Computed values

At the DFT (LDA) level, VPt3 in Pm-3m shows a conventional cell volume of 57.05 Å³ and a number of formula units Z of 1.
According to hybrid DFT (HSE06), KPS2 in P-3m1, No. 164 has a volume of the conventional unit cell of 84.41 Å³ and a number of atoms in the cell of 4.
According to AM05, B1 sodium bromide has a unit-cell volume (Z = 4) of 215.9 Å³.
According to SevenNet-0 (machine-learned potential), Cr2Al9 in P21/c, No. 14 has a unit-cell volume of 339.3 Å³ and a number of atoms in the cell of 22.
According to vdW-DF-cx, Au2Ca2BiSb in P-4m2 has a cell volume (Z = 1) of 159.8 Å³.
According to DFT (PBEsol), Pt2Cu4Al in R3m has a unit-cell volume (hexagonal axes) of 274.4 Å³ and a number of formula units Z of 3.
According to mBEEF, Ca2Ta2O7 in C2/m has a unit cell volume of 359.7 Å³ and a number of formula units Z of 2.
According to DFT (PBE), MgBrF5 in Imma, No. 74 has a unit cell volume of 496.4 Å³, a number of formula units Z of 4 and a volume per atom of 17.73 Å³.
At the DFT (LDA) level, LiNi2Si in Fm-3m, No. 225 shows a conventional cell volume (Z = 4) of 158.8 Å³.
At the DFT (r2SCAN) level, Ta3Mn3C in P4mm, No. 99 shows a cell volume of 100.0 Å³ and a number of formula units Z of 1.
At the r2SCAN+U+rVV10 level, CuMg(OH)3 in P212121, No. 19 shows a unit-cell volume (Z = 4) of 275.8 Å³.
At the DFT (r2SCAN) level, Zr2Nb2Ta4SiGe3 in I4mm, No. 107 shows a volume of the conventional unit cell of 426.6 Å³ and a number of formula units Z of 2.
According to DFT (PBE), MnZnTiO4 in Imma, No. 74 has a cell volume (28 atoms) of 318.5 Å³.
According to r2SCAN+rVV10, Ga3Mo4Se10S in P3, No. 143 has a volume of the unit cell of 799.9 Å³ and a number of atoms in the cell of 36.
At the DFT (r2SCAN) level, chalcopyrite CdGeAs2 in I-42d shows a cell volume (16 atoms) of 405.0 Å³.
At the MACE-MPA-0+D3(BJ) (machine-learned potential) level, Ba2Bi3SbO8 in Cm shows a volume of the conventional unit cell of 597.6 Å³ and a number of formula units Z of 2.